Q: What does PET-OMat-S (machine-learned potential) give for Ga2Nb6C (I4/mmm, #139)?
A: The unit cell volume is 299.0 Å³ and the number of atoms in the cell is 18.